Calculated properties

silicon(IV) oxide (C2/m, #12) was studied in hybrid DFT (HSE06), where its conventional cell volume equals 146.2 Å³, its number of atoms in the cell equals 18 and its volume per atom equals 8.123 Å³.
Sc2BiS (R-3m) was studied in MACE-MPA-0 (machine-learned potential), where its conventional cell volume (hexagonal axes) equals 263.1 Å³ and its number of formula units Z equals 3.
barium dicarbide (C2/m, #12) was studied in DFT-PBEsol, where its unit cell volume equals 270.1 Å³ and its number of atoms in the cell equals 12.
NiIrZnGa (R-3m, #166) was studied in DFT (r2SCAN), where its volume of the unit cell (hexagonal axes) equals 309.6 Å³ and its number of formula units Z equals 6.
Within BEEF-vdW, AgLaPtAu (R3m) is found to have a volume of the conventional unit cell (hexagonal axes, 12 atoms) of 278.2 Å³ and a volume per atom of 23.18 Å³.
Mn3FeNi4 (I4/mmm, #139) was studied in SevenNet-0 (machine-learned potential) (remark: doubtful: it relaxed to a cell whose proportions differ from the given one's by over 8%), where its unit cell volume (16 atoms) equals 195.3 Å³ and its volume per atom equals 12.20 Å³.
Within hybrid DFT (HSE06), Ti3Mn (Immm) is found to have a unit-cell volume of 120.6 Å³ and a number of atoms in the cell of 8.
Ba2ZrRuO6 (Fm-3m) was studied in SevenNet-0 (machine-learned potential), where its unit-cell volume (Z = 4) equals 572.8 Å³ and its volume per atom equals 14.32 Å³.
Within r²SCAN+U, Cu2In2O5 (Pna21, #33) is found to have a volume of the conventional unit cell (Z = 4) of 428.8 Å³.
SrAlSi (P4/nmm, #129) was studied in DFT (r2SCAN), where its unit cell volume (Z = 2) equals 144.4 Å³.
Within PBE+D3(BJ), zinc silicon nitride (P-6m2, #187) is found to have a volume of the conventional unit cell (4 atoms) of 46.12 Å³ and a volume per atom of 11.53 Å³.
Within DFT (r2SCAN), AgAu5In2 (Pbam, #55) is found to have a conventional cell volume of 294.6 Å³, a number of atoms in the cell of 16 and a volume per atom of 18.41 Å³.
CsZn4Bi3 (P4/mmm, #123) was studied in r²SCAN+SOC, where its cell volume V (Z = 1) equals 240.2 Å³.
SnGe2Si (Pmm2, #25) was studied in DFT (r2SCAN), where its cell volume V equals 99.80 Å³ and its number of formula units Z equals 1.
aluminium monotelluride (Fm-3m, #225) was studied in r²SCAN+D3(BJ), where its unit cell volume equals 194.9 Å³ and its number of atoms in the cell equals 8.
Within DFT-PBEsol, FeRh4PtGa2 (P4/mmm, #123) is found to have a volume of the unit cell of 108.5 Å³ and a number of formula units Z of 1.
Within rVV10, TiRe3S6Te2 (P3m1, #156) is found to have a conventional cell volume of 245.2 Å³ and a number of atoms in the cell of 12.
Within DFT-PBEsol, ScZr4Mg (Cmmm, #65) is found to have a cell volume (Z = 2) of 267.5 Å³.
magnesium monoxide (P42/mnm, #136) was studied in optB88-vdW, where its cell volume (Z = 4) equals 102.7 Å³.
TaTiCo6 (Cmmm) was studied in DFT (r2SCAN) (remark: doubtful), where its unit cell volume equals 192.3 Å³ and its number of atoms in the cell equals 16.
Within DFT (r2SCAN), Ba2MgCdPt4In2 (C222, #21) is found to have a volume of the unit cell of 474.6 Å³ and a number of formula units Z of 2.
tantalum orthoborate (I41/a, #88) was studied in r²SCAN+rVV10, where its unit cell volume equals 193.9 Å³ and its number of atoms in the cell equals 24.
Within DFT (r2SCAN), ScSbO4 (I41md) is found to have a unit cell volume of 284.4 Å³, a number of atoms in the cell of 24 and a volume per atom of 11.85 Å³.
ZrICl (Cm) was studied in DFT (LDA), where its unit cell volume equals 311.5 Å³ and its number of formula units Z equals 4.
SnP2O6F2 (P-3, #147) was studied in SevenNet-l3i5+D3(BJ) (machine-learned potential), where its volume of the conventional unit cell (Z = 1) equals 151.6 Å³ and its volume per atom equals 13.78 Å³.
Mg7Fe(O2)8 (R-3) was studied in DFT (r2SCAN), where its conventional cell volume (hexagonal axes) equals 682.6 Å³ and its number of atoms in the cell equals 72.
Within r²SCAN+rVV10, titanium monosilicide (P213, #198) is found to have a volume of the conventional unit cell of 121.3 Å³ and a number of atoms in the cell of 8.
Within RPBE+D4, zinc-blende gallium monophosphide (F-43m, #216) is found to have a unit cell volume of 157.4 Å³ and a number of atoms in the cell of 8.
Cs2Pt3Se4 (Fmmm, #69) was studied in DFT-PBEsol, where its unit cell volume equals 1034 Å³ and its number of formula units Z equals 4.
Within rev-vdW-DF2, WMoO6 (P21/m, #11) is found to have a unit cell volume of 203.9 Å³ and a number of formula units Z of 2.
Hf3TiO8 (Amm2, #38) was studied in PET-OMat-S (machine-learned potential), where its unit-cell volume equals 264.5 Å³ and its number of formula units Z equals 2.
ScPtCu4 (F-43m) was studied in DFT (r2SCAN), where its unit-cell volume equals 319.7 Å³, its number of formula units Z equals 4 and its volume per atom equals 13.32 Å³.